Computed values

When HfTa2Si9C12 (No. 157) is calculated with GFN1-xTB (tight binding), the volume of the unit cell is 292.9 Å³ and the number of formula units Z is 1.